Computed values

HSE06+SOC predicts that the gallium antimonide–indium arsenide heterointerface on Al0.5Ga0.5Sb(001) has an Ec(InAs) - Ec(GaSb) of -0.850 eV, an Ev(GaSb) - Ev(InAs) of 0.538 eV, a theoretical Eg(GaSb) of 0.533 eV and a theoretical Eg(InAs) of 0.221 eV. Experiment gives the interface of GaSb with InAs a conduction band offset of 0.88 eV (in size) and a valence band offset of 0.51 eV (GaSb's edge is the higher, (100) face, derived from measured 0.150 eV band overlap, superlattice optical absorption).